Simulation summary

At the r²SCAN+rVV10 level, tetragonal BiOCl (P4/nmm) shows a unit cell volume of 111.4 Å³ and a number of formula units Z of 2.
According to r2SCAN meta-GGA, trigonal MgZn2F6 (#162) has a unit cell volume (9 atoms) of 99.81 Å³.
At the r²SCAN+U level, orthorhombic RbCuAlF6 (#62) shows a unit cell volume of 476.6 Å³ and a number of atoms in the cell of 36.
According to GGA-PBEsol, Ba2TiMoO6 (P4/mmm) has a unit cell volume (10 atoms) of 128.2 Å³.
At the r²SCAN+D3(BJ) level, ScOBr (C2/m) shows a unit cell volume (24 atoms) of 470.6 Å³ and a volume per atom of 19.61 Å³.
At the GGA-PBEsol level, Ba2SnTiO6 (P4/mmm) shows a unit cell volume (10 atoms) of 133.8 Å³ and a volume per atom of 13.38 Å³.
According to PET-OMat-S (machine-learned potential), tetragonal IrTi4Al5 (#123) has a unit cell volume of 158.5 Å³ and a number of atoms in the cell of 10.
At the MACE-MPA-0 (machine-learned potential) level, CaAg2SnSSe3 (P1) shows a unit cell volume of 214.3 Å³ and a number of formula units Z of 1.
At the r²SCAN+rVV10 level, orthorhombic HgCd2SeS2 (#44) shows a unit cell volume of 315.6 Å³ and a number of atoms in the cell of 12.
According to GGA-PBEsol, Zr3PtNiAgAl3 (P-6) has a unit cell volume of 153.9 Å³ and a number of formula units Z of 1.
According to GGA-PBEsol, tetragonal Ti8Mn2CoRh5 (#139) has a unit cell volume of 440.3 Å³, a number of formula units Z of 2 and a volume per atom of 13.76 Å³.
According to GGA-PBEsol, monoclinic Nb2WMo2 (#12) has a unit cell volume (Z = 2) of 161.3 Å³.